[a learned potential, quasi-harmonic to first order, on a structure that the potential relaxed and DFT didn't] PrNi2As2 in P4/nmm, tetragonal: αc (300 K, MLIP) = 4.7 ×10⁻⁶ K⁻¹
[mBJ] MgNiO2 in R-3m: electron effective mass = 2.40 m₀
[DFT (PBEsol)] D022 TiAl3 in I4/mmm: direction-averaged ρλ = 14.43 10⁻¹⁶ Ω m², ρλ figure of merit for basal-plane transport = 14.09 10⁻¹⁶ Ω m², ρλ along the c-axis = 15.17 10⁻¹⁶ Ω m², polycrystalline Poisson's ratio ν (Hill average) = 0.176, polycrystalline longitudinal sound velocity = 8.259 km/s, transverse wave speed cT in a polycrystalline solid = 5.177 km/s [experimental value: Poisson's ratio = 0.18]
[r2SCAN meta-GGA] cristobalite-type BPO4 in I-4: mass per unit volume = 2.79 g/cm³, ΔE vs. competing phases = -180 meV per atom, E_coh = 5.94 eV/atom [experimental value: density = 2.81 g/cm³]